First-principles data

Formula; Symmetry; Theory; Result
FeP4; C2221; r2SCAN; "average phonon frequency of the Fe atoms 299 cm⁻¹; average phonon frequency of the P atoms 345 cm⁻¹"
CuCd2GaTe4; I-42m; HSE06+D3; "electronic part of the relative permittivity (εel) 8.09; frequency of the lowest Γ-point optical mode 41 cm⁻¹; frequency of the highest optical mode at the Γ point (LO–TO splitting included) 223 cm⁻¹"